Computed values

## In3PAsSb (Imm2, no. 44)
TPSS results
unit cell volume (Z = 2): 364.0 Å³

## Li2Tl2STe3 (C2)
hybrid DFT (HSE06) results
cell volume V: 498.1 Å³
number of atoms in the cell: 16
volume per atom: 31.13 Å³

## C15H10Se2 (P-1, no. 2)
r2SCAN+D3(BJ) results
conventional cell volume (Z = 2): 590.6 Å³
volume per atom: 10.94 Å³

## RuIrGe2 (Pmn21, no. 31)
PET-MAD-S 1.6 (machine-learned potential) results
unit-cell volume (Z = 2): 119.3 Å³
volume per atom: 14.91 Å³